AsCdPSn (R3m, #160) by PBEsol → volume of the unit cell (hexagonal axes, 12 atoms) 320.1 Å³, volume per atom 26.68 Å³